| compound | symmetry | case | lab value | functional | remark | result |
|---|---|---|---|---|---|---|
| SbAsSe₃ | P2₁/c, no. 14 | - | - | r²SCANh | - | magnetic moment 0.00 μB per atom |
| Y₃Ni₂ | C2/m, no. 12 | (203̄) slab | - | DFT-r2SCAN | - | surface energy 0.95 J/m² |
| ScZr2Zn | Immm | - | - | DFT-r2SCAN | - | mean Bader basin volume (Sc) 13.6 Å³; mean Bader basin volume (Zr) 23.3 Å³; mean Bader basin volume (Zn) 24.9 Å³ |
| rock-salt calcia | Fm3̄m, no. 225 | -3.6% biaxial strain in the (110) plane, other dimensions held | unstrained CaO (phase not stated): electron mass = 0.5 m_e (700 K, Hall mobility) | DFT-HSE06 | - | electron effective mass 0.52 electron masses |
| Ga₂SiS | I4̄2d, no. 122 | N replacing Si (N_Si), in the growth that favours it most | - | r²SCAN with HSE06 band edges | - | formation energy with Fermi level at valence band top (charge +1) 1.50 eV; formation energy with Fermi level at valence band top (charge -1) 4.29 eV |
| Ba₄AgIn | C2/c, no. 15 | - | - | DFT-r2SCAN | - | magnetisation 0.003 T |
| distrontium divanadate (Sr₂V₂O₇) | P1̄, no. 2 | at 600 K | - | DFT-r2SCAN | - | lattice thermal conductivity (a) 1.4 W/(m K); lattice thermal conductivity (b) 1.1 W/(m K); lattice thermal conductivity (c) 1.0 W/(m K) |
| 4H-carborundum | - | P replacing Si (P_Si), site 2a at 0 0 0, in the growth that favours it most | - | r²SCAN with HSE06 band edges | further charges may be stable | formation energy with Fermi level in mid gap 0.19 eV |
| Ti₆AgIn | Pm3̄, no. 200 | - | - | DFT-HSE06 | - | Poisson's ratio (Hill average) 0.243; longitudinal speed of sound in a polycrystal 6.119 km/s; transverse speed of sound in a polycrystal 3.565 km/s; elastic Debye temperature 455.3 K |
| C₁₀H₁₀O₂ | P1̄, no. 2 | - | - | r²SCAN+rVV10 | - | mean Bader charge (C) 0.13 e; mean Bader charge (H) 0.12 e; mean Bader charge (O) -1.23 e |
| Ta₁₃Mo₃ | Amm2, no. 38 | - | - | DFT-r2SCAN | - | interband ε2 (3 eV) 18; interband ε2 (5 eV) 17 |
| InGa2AlSbAs3 | Amm2 | - | - | r²SCANh | - | calculated band gap 0.48 eV |
| HfTa₄Ir₅ | P4/mmm, no. 123 | - | - | DFT-r2SCAN | - | reflectance (450 nm) 54 %; reflectance (550 nm) 49 %; reflectance (633 nm) 43 %; reflectance (650 nm) 41 % |
| C₂₂H₂₄N₄O₁₀ | P1̄, no. 2 | - | - | DFT-HSE06 | - | calculated band gap 3.09 eV |
| Fe3NiPd12 | P4/mmm | - | - | DFT-r2SCAN | - | states at the Fermi level per eV per atom of its element (Fe 3d) 0.42; states at the Fermi level per eV per atom of its element (Ni 3d) 1.30; states at the Fermi level per eV per atom of its element (Pd 4d) 0.57 |
| Ge₂SbTeSe₂ | Pm, no. 6 | - | - | MACE-MPA-0 (machine-learned potential) | doubtful: it includes the strain energy of another functional's geometry | energy of mixing from Ge2SbSe3 and Ge2SbTe3 in the P21/m structure 5.070 meV/atom |
| Tl3Y3PaS8 | R-3m | - | - | r²SCAN+rVV10 | - | energy above hull 30 meV/atom; cohesive energy 5.18 eV/atom; density 5.47 g/cm³; formation energy with spin-orbit coupling -1.713 eV/atom |
| Cs₂SnCl₂I₂ | I4/mmm, no. 139 | -0.8% biaxial strain in the (100) plane | - | DFT-PBEsol | - | volume 40.6 Å³ per atom |
| La₄PdPtI₂ | P2/m, no. 10 | - | - | r²SCAN+rVV10 | - | nearest neighbours (La–Pt) 2.91 Å; nearest neighbours (La–Pd) 2.94 Å; nearest neighbours (La–I) 3.52 Å |
| BaₓCa₁₋ₓWO₄ (x = 0.35) | C2/c, no. 15 | random solid solution | - | DFT-r2SCAN | - | mixing energy 23.1 meV/atom; interaction parameter 0.609 eV per shared site; density 6.23 g/cm³; volume above Vegard's law 0.3 % |
| CaY₃Mn₄O₁₂ | Pm, no. 6 | at 300 K | - | r²SCAN+U | metallic, and in good metals electrons carry most of the heat; the lattice part leaves out scattering by electrons, so may be too high | lattice thermal conductivity 4.8 W/(m K); isotopically pure lattice thermal conductivity 4.8 W/(m K); lattice thermal conductivity in 100 nm grains 3.7 W/(m K); lattice thermal diffusivity 1.6 mm²/s; isochoric heat capacity 3.00 MJ/(m³ K); heat capacity weighted anharmonic linewidth percent of frequency 2.4 |
| Cd2Cr3O8 | P-1 | - | - | r²SCAN+U | - | other spins edge below the valence band top 1.00 eV; other spins edge above the conduction band bottom 1.76 eV |
| lanthanum(III) phosphate (LaPO₄) | Cmcm, no. 63 | - | - | DFT-r2SCAN | - | nearest neighbours (P–O) 1.54 Å; nearest neighbours (La–O) 2.44 Å |
| CsTl₂ZnCl₅ | I4/mcm, no. 140 | - | - | r²SCAN+rVV10 shifted to the HSE06 gap | - | refractive index at long wavelengths 1.92; electronic permittivity 3.68; refractive index at 589 nm 1.97; birefringence at long wavelengths 0.028; birefringence at 589 nm 0.034; Abbe number 25 |
| Zn₂SeTe | R3m, no. 160 | +3% biaxial strain in the (0001) plane, other dimensions held | - | DFT-PBEsol | - | lowest optical phonon at the zone centre (negative if imaginary) 47.97 cm⁻¹ |
| hafnium(IV) silicate (HfSiO₄) | I4₁/amd, no. 141 | Si-vacancy pair (Si_Hf–V_Hf) | - | DFT-HSE06 | - | metastable transition level above valence band (-2/-3) 1.94 eV; metastable transition level below conduction band (-2/-3) 5.30 eV |
| InAsS₄ | P2/m, no. 10 | - | - | DFT-HSE06 | - | calculated band gap 0.11 eV |
| Sc₃In₂GaN₆ | P3m1, no. 156 | - | - | PET-MAD-S 1.6+D3(BJ) (machine-learned potential) | - | volume 14.1 Å³ per atom |
| Ti₃TeO₈ | P1, no. 1 | - | - | DFT-r2SCAN | - | electron effective mass 4.70 electron masses |
| Li2HgSnSeTe3 | Cm | - | - | DFT-r2SCAN | - | transverse speed of sound in a polycrystal 1.504 km/s; elastic Debye temperature 159.2 K |
| Ag₂CdSiSSe₃ | Cm, no. 8 | - | - | DFT-PBEsol | - | electron effective mass 0.09 electron masses |
| Fe(BF₄)F | C2/c, no. 15 | - | - | r²SCAN+U | - | calculated least direct gap 3.96 eV |